| compound | symmetry | case | theory | calculated electronic band gap [eV] |
|---|---|---|---|---|
| perovskite gadolinium indate | - | - | hybrid DFT (HSE06) | 4.2 |
| CuMoO3 | #2 | - | DFT (r2SCAN) | 1.2 |
| La2Zr3Si4 | #14 | - | DFT (r2SCAN) | 0.0 |
| ZnGeTe2 | #160 | - | hybrid DFT (HSE06) | 1.5 |
| MoNi2ZnP3 | #143 | - | r2SCAN+rVV10 | 0.0 |
| VS2Cl2 | C2/m | - | r2SCAN+rVV10 | 1.4 |
| Al2Sn2S5 | #33 | - | hybrid DFT (HSE06) | 2.4 |
| K2NaCeF8 | #119 | - | hybrid DFT (HSE06) | 0.2 |
| KBiCuCl5 | C2/c | - | r2SCAN+rVV10 | 1.7 |
| Lu3O4Br | #63 | - | hybrid DFT (HSE06) | 5.7 |
| MgGa(CN2)2(OH) | #1 | - | r2SCANh | 4.4 |
| C7H13ClN2O5 | #14 | applied [001]–[010] shear of +3.6% | HSE06+D3(BJ) | 6.3 |
| ScMnGe | #189 | - | DFT (r2SCAN) | 0.0 |
| Y2BeAlBO7 | #4 | - | hybrid DFT (HSE06) | 6.8 |
| C9H9BrO | #14 | - | hybrid DFT (HSE06) | 5.0 |
| Nb3W4Mo4 | C2/m | - | DFT (r2SCAN) | 0.0 |